magnetite (Fe3O4) in Fd-3m by DFT-r2SCAN → in-plane strain ε at the optimal symmetry-retaining epitaxial match with diamond(001) 14.8 %, area of the smallest commensurate cell on diamond(001) with at most 2% strain 177 Å², ε_misfit for the best simple lattice match to diamond(001) without symmetry breaking 14.8 %, lattice-mismatch strain for the best simple fit to a diamond(001) substrate 14.8 %